Calculated properties

A two-dimensional (2D) nanosheet of gallium(II) sulfide (R3m) (2L) was studied in PBE+D3(BJ), where its cleavage energy equals 0.29 J/m².
Within PBE+D3(BJ), a two-dimensional (2D) nanosheet of CuClBr (Cm) (2L) is found to have a cleavage energy of 0.28 J/m².
A two-dimensional (2D) nanosheet of TiSSe (P3m1) (4L) was studied in PBE+D3(BJ), where its cleavage energy equals 0.56 J/m².
Within rev-vdW-DF2, a sheet of TaSn3Se8 (C2/m) (1 layer) (remark: doubtful: the cells may differ in a second way, such as a distortion that only some of them made, so their differences needn't come from the stated change) is found to have a cleavage energy of 0.27 J/m².
A two-dimensional (2D) nanosheet of MnBiSbTe$_{4}$ (R3m) (2L) was studied in DFT (LDA), where its cleavage energy equals 0.27 J/m².
Within rVV10, a two-dimensional (2D) nanosheet of Ti$_{2}$CTe$_{2}$ (I4/mmm) (2L) is found to have a cleavage energy of 0.47 J/m².
A sheet of MoSeTe (Cm) (1 layer) was studied in PET-OMAD-S+D3(BJ) (machine-learned potential), where its cleavage energy equals 0.87 J/m².
Within rev-vdW-DF2, a two-dimensional (2D) nanosheet of TiCrCl$_{6}$ (R3) (2L) is found to have a cleavage energy of 0.21 J/m².